Formula, Space group, Functional, Remark, Result
GeSn2O3, P2_1/m, DFT (PBEsol), -, cell volume V 194.3 Å³; number of atoms in the cell 12; volume per atom 16.19 Å³
CaPb3, Pm-3m, r2SCAN meta-GGA, -, cell volume V 119.4 Å³; number of formula units Z 1
Zr3Ti2Si3, P6_3/mcm, DFT (PBE), -, cell volume V (16 atoms) 281.3 Å³
BaMg5Ga2, Immm, r2SCAN meta-GGA, -, cell volume V (Z = 2) 400.7 Å³
Cu2AgInTiSe4, P-42m, PET-OMat-S (machine-learned potential), -, cell volume V (Z = 1) 234.2 Å³; volume per atom 26.02 Å³
Ge3B4O12, R3, DFT (PBE), -, cell volume V (hexagonal axes) 1692 Å³; number of atoms in the cell 57
HfW2TiSi4, Pm, MACE-MPA-0 (machine-learned potential), doubtful: it relaxed to a cell whose proportions differ from the given one's by over 8%, cell volume V 120.1 Å³; number of formula units Z 1
AlSi2S6, C222, MACE-MPA-0 (machine-learned potential), doubtful: it relaxed to a cell whose proportions differ from the given one's by over 8%, cell volume V (Z = 2) 514.7 Å³
potassium calcium carbonate fluoride (KCa(CO3)F), P-6m2, HSE06 hybrid DFT, -, cell volume V 101.2 Å³; number of atoms in the cell 7
CoIr3, Pm-3m, DFT (PBEsol), -, cell volume V (Z = 1) 52.69 Å³
RhCd, Pm-3m, r2SCAN meta-GGA, -, cell volume V 32.56 Å³; number of atoms in the cell 2
AuAlS2, R-3m, DFT-LDA, -, "cell volume V (hexagonal axes, Z = 3) 223.6 Å³"